When AcBrClF [R3m] is calculated with r2SCAN+rVV10, the mean on site force constant (Ac) is 156 N/m, the mean on site force constant (Br) is 54 N/m, the mean on site force constant (Cl) is 60 N/m and the mean on site force constant (F) is 86 N/m.

When ZnNiGeO4 [P4122] is calculated with r2SCAN+U, the mean on site force constant (Zn) is 169 N/m, the mean on site force constant (Ni) is 242 N/m, the mean on site force constant (Ge) is 427 N/m and the mean on site force constant (O) is 249 N/m.

We ran r2SCAN+rVV10 on AgGdBaS3 [Cmcm] and found that its mean on site force constant (Ag) is 77 N/m, its mean on site force constant (Ba) is 63 N/m, its mean on site force constant (Gd) is 120 N/m and its mean on site force constant (S) is 98 N/m.

We ran r²SCAN on BiYBa2O6 [C2/m] and found that its mean on site force constant (Ba) is 86 N/m, its mean on site force constant (Y) is 251 N/m, its mean on site force constant (Bi) is 490 N/m and its mean on site force constant (O) is 145 N/m.

We ran r²SCAN on Sc4Ba3O9 [R-3] and found that its mean on site force constant (Ba) is 108 N/m, its mean on site force constant (Sc) is 267 N/m and its mean on site force constant (O) is 151 N/m.

When barium nonahydridorhenate [Cmcm] is calculated with r²SCAN, the mean on site force constant (Ba) is 61 N/m, the mean on site force constant (Re) is 1044 N/m and the mean on site force constant (H) is 104 N/m.

We ran r²SCAN on LuSF [R-3m] and found that its mean on site force constant (Lu) is 163 N/m, its mean on site force constant (S) is 122 N/m and its mean on site force constant (F) is 121 N/m.

When Mn(SCN)2 [C2/m] is calculated with r2SCAN+rVV10, the mean on site force constant (Mn) is 112 N/m, the mean on site force constant (C) is 765 N/m, the mean on site force constant (N) is 622 N/m and the mean on site force constant (S) is 226 N/m.

We ran r²SCAN on half-Heusler BiNiDy and found that its mean on site force constant (Dy) is 132 N/m, its mean on site force constant (Ni) is 84 N/m and its mean on site force constant (Bi) is 138 N/m.

We ran r2SCAN+rVV10 on AgCrP2Se6 [C2] and found that its mean on site force constant (Ag) is 25 N/m, its mean on site force constant (Cr) is 153 N/m, its mean on site force constant (P) is 287 N/m and its mean on site force constant (Se) is 123 N/m.

We ran r²SCAN on GaInN2 [Pmc2_1] and found that its mean on site force constant (In) is 255 N/m, its mean on site force constant (Ga) is 270 N/m and its mean on site force constant (N) is 260 N/m.

When NaLa2TaO6 [P21/c] is calculated with r²SCAN, the mean on site force constant (Na) is 79 N/m, the mean on site force constant (La) is 183 N/m, the mean on site force constant (Ta) is 488 N/m and the mean on site force constant (O) is 173 N/m.

We ran r²SCAN on PdCuTeO6 [C2/c] and found that its mean on site force constant (Cu) is 129 N/m, its mean on site force constant (Pd) is 647 N/m, its mean on site force constant (Te) is 645 N/m and its mean on site force constant (O) is 239 N/m.

We ran r²SCAN on Ba2GdB2O6Cl [P2_1/m] and found that its mean on site force constant (Ba) is 89 N/m, its mean on site force constant (Gd) is 246 N/m, its mean on site force constant (B) is 617 N/m, its mean on site force constant (O) is 296 N/m and its mean on site force constant (Cl) is 35 N/m.

When Ti2NbC [C2/m] is calculated with r²SCAN, the mean on site force constant (Ti) is 227 N/m, the mean on site force constant (Nb) is 105 N/m and the mean on site force constant (C) is 262 N/m.

We ran r²SCAN on ZrInF5 [P2_1/c] and found that its mean on site force constant (In) is 28 N/m, its mean on site force constant (Zr) is 422 N/m and its mean on site force constant (F) is 114 N/m.

When TbTaO4 [C2/c] is calculated with r²SCAN, the mean on site force constant (Tb) is 226 N/m, the mean on site force constant (Ta) is 623 N/m and the mean on site force constant (O) is 235 N/m.

When ZnBa2N2 [I4/mmm] is calculated with r²SCAN, the mean on site force constant (Ba) is 78 N/m, the mean on site force constant (Zn) is 228 N/m and the mean on site force constant (N) is 134 N/m.

We ran r²SCAN on Mn2CaP2 [P-3m1] and found that its mean on site force constant (Ca) is 79 N/m, its mean on site force constant (Mn) is 116 N/m and its mean on site force constant (P) is 135 N/m.

When Ta4Ba3O12 [Im-3m] is calculated with r²SCAN, the mean on site force constant (Ba) is 127 N/m, the mean on site force constant (Ta) is 398 N/m and the mean on site force constant (O) is 184 N/m.

We ran r²SCAN on RuPSe [P2_1/c] and found that its mean on site force constant (Ru) is 316 N/m, its mean on site force constant (P) is 201 N/m and its mean on site force constant (Se) is 236 N/m.

When BaCaV2O7 [Pnma] is calculated with r²SCAN, the mean on site force constant (Ba) is 76 N/m, the mean on site force constant (Ca) is 130 N/m, the mean on site force constant (V) is 809 N/m and the mean on site force constant (O) is 244 N/m.

We ran r²SCAN on Ni5Ge3 [C2/c] and found that its mean on site force constant (Ni) is 134 N/m and its mean on site force constant (Ge) is 153 N/m.

We ran r2SCAN+rVV10 on (O2)SnF5 [C2] and found that its mean on site force constant (Sn) is 530 N/m, its mean on site force constant (O) is 542 N/m and its mean on site force constant (F) is 130 N/m.